First-principles data

AlTaS₄ (space group No. 10) by r²SCAN with spin–orbit coupling (remark: The undoped crystal's own electrons and holes change the coefficient by 10 μV/K or more up to 10¹⁸ per cm³ at 300 K, up to 10²⁰ at 600 K and up to 10²⁰ at 900 K, and the second set's often at heavier doping and lower temperature too. Those values, of which some even have their sign reversed, hang on the gap, and on giving electrons and holes the same relaxation time. r2SCAN usually makes a gap too narrow. HSE06 gives these bands a gap of 0.55 eV) → undoped Seebeck coefficient (third, 300 K) -25 μV/K, undoped Seebeck coefficient (third, 600 K) 185 μV/K, undoped Seebeck coefficient (third, 900 K) 239 μV/K
Bi₄Se₃S₃ (space group No. 26) by HSE06 with spin–orbit coupling → undoped Seebeck coefficient (a, 600 K) -337 μV/K, undoped Seebeck coefficient (a, 900 K) -313 μV/K, undoped Seebeck coefficient (b, 600 K) -146 μV/K, undoped Seebeck coefficient (b, 900 K) -170 μV/K, undoped Seebeck coefficient (c, 600 K) -579 μV/K, undoped Seebeck coefficient (c, 900 K) -417 μV/K
Nb₂NiRuSn₂ (space group No. 122) by HSE06 with spin–orbit coupling → undoped Seebeck coefficient (600 K) -70 μV/K, undoped Seebeck coefficient (900 K) -99 μV/K
La₂OTe₂ (space group No. 72) by HSE06 with spin–orbit coupling → undoped Seebeck coefficient (a, 300 K) 217 μV/K, undoped Seebeck coefficient (a, 600 K) 81 μV/K, undoped Seebeck coefficient (a, 900 K) 42 μV/K, undoped Seebeck coefficient (b, 300 K) -541 μV/K, undoped Seebeck coefficient (b, 600 K) -329 μV/K, undoped Seebeck coefficient (b, 900 K) -254 μV/K
Cu₂HgGeSeS₃ (space group No. 8) by r²SCAN with spin–orbit coupling (remark: The undoped crystal's own electrons and holes change the coefficient by 10 μV/K or more up to 10¹⁸ per cm³ at 300 K, up to 10¹⁹ at 600 K and up to 10²⁰ at 900 K, and the second set's often at heavier doping and lower temperature too. Those values, of which some even have their sign reversed, hang on the gap, and on giving electrons and holes the same relaxation time. r2SCAN usually makes a gap too narrow. HSE06 gives these bands a gap of 0.95 eV) → undoped Seebeck coefficient (300 K) -270 μV/K, undoped Seebeck coefficient (600 K) -128 μV/K, undoped Seebeck coefficient (900 K) -95 μV/K
La₅GaSe₈ (space group No. 82) by r²SCAN with spin–orbit coupling → undoped Seebeck coefficient (a, 900 K) 291 μV/K, undoped Seebeck coefficient (c, 900 K) -688 μV/K
YTe2 (space group P4/nmm) by r²SCAN with spin–orbit coupling (remark: The undoped crystal's own electrons and holes change the coefficient by 10 μV/K or more up to 10²⁰ per cm³ at 300 K, up to 10²¹ at 600 K and up to 10²¹ at 900 K, and the second set's often at heavier doping and lower temperature too. Those values hang on the overlap, and on giving electrons and holes the same relaxation time. r2SCAN can close a real gap) → undoped Seebeck coefficient (300 K) 1 μV/K, undoped Seebeck coefficient (900 K) 2 μV/K
CaMgSn (space group No. 62) by r²SCAN with spin–orbit coupling (remark: The undoped crystal's own electrons and holes change the coefficient by 10 μV/K or more up to 10²⁰ per cm³ at 300 K, up to 10²⁰ at 600 K and up to 10²⁰ at 900 K, and the second set's often at heavier doping and lower temperature too. Those values, of which some even have their sign reversed, hang on the overlap, and on giving electrons and holes the same relaxation time. r2SCAN can close a real gap. HSE06 gives these bands no gap) → undoped Seebeck coefficient (300 K) -34 μV/K, undoped Seebeck coefficient (600 K) -39 μV/K, undoped Seebeck coefficient (900 K) -39 μV/K
CaAg₂GeSe₄ (space group No. 23) by r²SCAN with spin–orbit coupling (remark: The undoped crystal's own electrons and holes change the coefficient by 10 μV/K or more up to 10¹⁸ per cm³ at 300 K, up to 10¹⁹ at 600 K and up to 10¹⁹ at 900 K, and the second set's often at heavier doping and lower temperature too. Those values hang on the gap, and on giving electrons and holes the same relaxation time. r2SCAN usually makes a gap too narrow. HSE06 gives these bands a gap of 0.63 eV) → undoped Seebeck coefficient (a, 300 K) -30 μV/K, undoped Seebeck coefficient (a, 600 K) -17 μV/K, undoped Seebeck coefficient (a, 900 K) -13 μV/K, undoped Seebeck coefficient (b, 300 K) -273 μV/K, undoped Seebeck coefficient (b, 600 K) -197 μV/K, undoped Seebeck coefficient (b, 900 K) -165 μV/K
Cu2AlBSe4 (space group I-4) by r²SCAN with spin–orbit coupling → undoped Seebeck coefficient (a, 900 K) -648 μV/K, undoped Seebeck coefficient (c, 900 K) -549 μV/K
KAu(SO₄)₂ (space group No. 15) by r²SCAN with spin–orbit coupling (remark: The holes are so heavy that they may hop rather than move in bands, which the calculation assumes) → undoped Seebeck coefficient (second, 900 K) 555 μV/K, undoped Seebeck coefficient (third, 900 K) 475 μV/K
ZrNb₃O₆ (space group No. 148) by HSE06 with spin–orbit coupling → undoped Seebeck coefficient (a, 900 K) 392 μV/K, undoped Seebeck coefficient (c, 900 K) -260 μV/K
MoTe₄Br (space group No. 2) by r²SCAN with spin–orbit coupling (remark: The undoped crystal's own electrons and holes change the coefficient by 10 μV/K or more up to 10¹⁹ per cm³ at 900 K, and the second set's often at heavier doping and lower temperature too. Those values, of which some even have their sign reversed, hang on the gap, and on giving electrons and holes the same relaxation time. r2SCAN usually makes a gap too narrow. HSE06 gives these bands a gap of 1.29 eV) → undoped Seebeck coefficient (best conducting, 600 K) -613 μV/K, undoped Seebeck coefficient (best conducting, 900 K) -477 μV/K, undoped Seebeck coefficient (second, 600 K) -197 μV/K, undoped Seebeck coefficient (second, 900 K) -146 μV/K, undoped Seebeck coefficient (third, 600 K) 40 μV/K, undoped Seebeck coefficient (third, 900 K) 96 μV/K
PtSe₄ (space group No. 14) by r²SCAN with spin–orbit coupling (remark: The undoped crystal's own electrons and holes change the coefficient by 10 μV/K or more up to 10²¹ per cm³ at 300 K, up to 10²¹ at 600 K and up to 10²¹ at 900 K, and the second set's often at heavier doping and lower temperature too. Those values, of which some even have their sign reversed, hang on the overlap, and on giving electrons and holes the same relaxation time. r2SCAN can close a real gap. HSE06 gives these bands no gap) → undoped Seebeck coefficient (300 K) -11 μV/K, undoped Seebeck coefficient (600 K) -15 μV/K, undoped Seebeck coefficient (900 K) -13 μV/K
TiNiGe (space group No. 62) by HSE06 with spin–orbit coupling → undoped Seebeck coefficient (300 K) -33 μV/K, undoped Seebeck coefficient (600 K) -24 μV/K, undoped Seebeck coefficient (900 K) -22 μV/K
O1-nickel(IV) oxide by r²SCAN+U with spin–orbit coupling (remark: The undoped crystal's own electrons and holes change the coefficient by 10 μV/K or more up to 10¹⁸ per cm³ at 900 K, and the second set's often at heavier doping and lower temperature too. Those values hang on the gap, and on giving electrons and holes the same relaxation time. HSE06 gives these bands a gap of 2.49 eV) → undoped Seebeck coefficient (900 K) -403 μV/K